{"compound": "ScCd2CuTe4", "space_group": "R3m", "method": "r²SCAN", "cell volume V (hexagonal axes, 24 atoms) [Å³]": 729.8}
{"compound": "GaAuLi2", "space_group": "F-43m", "method": "PBEsol", "cell volume V [Å³]": 234.0, "number of atoms in the cell": 16}
{"compound": "V4AlSnC2", "space_group": "P-6m2", "method": "HSE06", "cell volume V [Å³]": 98.68, "number of formula units Z": 1}
{"compound": "K2UCmO6", "space_group": "I4/mmm", "method": "r2SCAN+U", "cell volume V (20 atoms) [Å³]": 322.0}
{"compound": "Ca4PSbO", "space_group": "I4mm", "method": "SevenNet-0 (machine-learned potential)", "cell volume V (Z = 2) [Å³]": 340.2}
{"compound": "ZrHf3B6", "space_group": "Amm2", "method": "r²SCAN", "cell volume V [Å³]": 224.0, "number of atoms in the cell": 20}
{"compound": "PbCdO3", "space_group": "R-3", "method": "LDA", "cell volume V (hexagonal axes, Z = 6) [Å³]": 412.0, "volume per atom [Å³]": 13.73}
{"compound": "RhSb3S8", "space_group": "R-3m", "method": "rev-vdW-DF2", "cell volume V (hexagonal axes) [Å³]": 788.8, "number of formula units Z": 3}